Calculated properties

beta-Si3N4, pair made of substitutional aluminum on the silicon site and substitutional germanium on the silicon site (Al(Si)–Ge(Si)) / PBE0 / binding energy (positive if they attract) (Al_Si(0) + Ge_Si(0) → Al_Si–Ge_Si(0)) -0.06 eV / binding energy (positive if they attract) (Al_Si(-1) + Ge_Si(0) → Al_Si–Ge_Si(-1)) -0.05 eV
2H-MoS2 [No. 194], pair made of a molybdenum monovacancy and the hydrogen interstitial (V(Mo)–H(i)) / hybrid DFT (HSE06) (remark: v_Mo–H_i(-3) may not be converged; v_Mo(-3) may not be converged) / binding energy (positive if they attract) (Fermi level at the conduction band's bottom) 1.89 eV
hexagonal La2O3, pair made of a lanthanum monovacancy and the hydrogen interstitial (V(La)–H(i)) / PBE0 (remark: the host may rearrange around v_La–H_i(+1); the host may rearrange around v_La(0)) / binding energy (positive if they attract) (v_La(0) + H_i(+1) → v_La–H_i(+1)) 1.10 eV
zinc-blende GaAs, pair made of substitutional boron on the gallium site and the hydrogen interstitial (B(Ga)–H(i)) / hybrid DFT (HSE06) / binding energy (positive if they attract) (Fermi level at the valence band's top) 0.18 eV / binding energy (positive if they attract) (Fermi level at mid-gap) 0.56 eV / binding energy (positive if they attract) (Fermi level at the conduction band's bottom) 1.02 eV / binding energy (positive if they attract) (between neutral defects) 1.10 eV
wurtzite AlN [P63mc], Ca on Al's site next to a vacancy of Al / hybrid DFT (HSE06) (remark: Ca_Al–v_Al can rearrange into a lower defect; v_Al can rearrange into a lower defect) / binding energy (positive if they attract) (Fermi level at mid-gap) -0.34 eV
Ca1 F2 [No. 225], pair made of interstitial fluorine and interstitial fluorine (F(i)–F(i)) / hybrid DFT (HSE06) (remark: the host may rearrange around F_i(+1)) / binding energy (positive if they attract) (Fermi level at the host's own trapped hole's level) 0.03 eV
wurtzite ZnO, pair made of substitutional nitrogen on the oxygen site and the hydrogen interstitial (N(O)–H(i)) / hybrid DFT (HSE06) (remark: N_O–H_i(+4) may not be converged; the host may rearrange around N_O(+3)) / binding energy (positive if they attract) (N_O(+3) + H_i(+1) → N_O–H_i(+4)) -1.03 eV
alpha-Ge, pair made of a substitutional nitrogen atom and a substitutional nitrogen atom (N(Ge)–N(Ge)) / hybrid DFT (HSE06) / binding energy (positive if they attract) (N_Ge(0) + N_Ge(0) → N_Ge–N_Ge(0)) 2.16 eV